Computed values

Ca2RhB10 (Pbam) was studied in DFT-r2SCAN, where its avg. Bader vol. (Ca) equals 12.4 Å3, its avg. Bader vol. (Rh) equals 17.1 Å3 and its avg. Bader vol. (B) equals 9.4 Å3. ZrPdIn intermetallic (P6<sub>3</sub>/mmc, no. 194) was studied in DFT-r2SCAN, where its avg. Bader vol. (Zr) equals 15.8 Å3, its avg. Bader vol. (Pd) equals 21.5 Å3 and its avg. Bader vol. (In) equals 19.7 Å3. Within r²SCAN+rVV10, AuMo<sub>6</sub>Se<sub>6</sub> (gold molybdenum selenide) (C2/m, no. 12) is found to have an avg. Bader vol. (Au) of 23.1 Å3, an avg. Bader vol. (Mo) of 14.5 Å3 and an avg. Bader vol. (Se) of 28.6 Å3. SrCaAuZn intermetallic (Amm2, no. 38) was studied in DFT-r2SCAN, where its avg. Bader vol. (Sr) equals 21.7 Å3, its avg. Bader vol. (Ca) equals 17.2 Å3, its avg. Bader vol. (Au) equals 40.2 Å3 and its avg. Bader vol. (Zn) equals 33.0 Å3. LiZnSb (F-43m) was studied in DFT-r2SCAN, where its avg. Bader vol. (Li) equals 3.8 Å3, its avg. Bader vol. (Zn) equals 19.3 Å3 and its avg. Bader vol. (Sb) equals 40.7 Å3. Mg6Ag5Bi (Immm) was studied in DFT-r2SCAN, where its avg. Bader vol. (Mg) equals 6.6 Å3, its avg. Bader vol. (Ag) equals 31.0 Å3 and its avg. Bader vol. (Bi) equals 38.2 Å3. Within r²SCAN+rVV10, C<sub>17</sub>H<sub>14</sub>ClIO<sub>2</sub>S (P-1, no. 2) is found to have an avg. Bader vol. (C) of 10.1 Å3, an avg. Bader vol. (H) of 6.4 Å3, an avg. Bader vol. (O) of 16.6 Å3, an avg. Bader vol. (S) of 14.8 Å3, an avg. Bader vol. (I) of 44.0 Å3 and an avg. Bader vol. (Cl) of 30.2 Å3. Within DFT-r2SCAN, Ba<sub>3</sub>Sc<sub>2</sub>WO<sub>9</sub> (barium scandium tungsten oxide) (P-3m1, no. 164) is found to have an avg. Bader vol. (Ba) of 21.8 Å3, an avg. Bader vol. (Sc) of 8.3 Å3, an avg. Bader vol. (W) of 8.5 Å3 and an avg. Bader vol. (O) of 13.3 Å3.